Calculated properties

| formula | space group | functional | minimum waveguide pitch (two guides, λ = 1550 nm) [nm] |
|---|---|---|---|
| wurtzite zinc(II) selenide | P6_3mc, hexagonal | MPB, on r²SCAN+rVV10 with the gap of HSE06 | 1656 |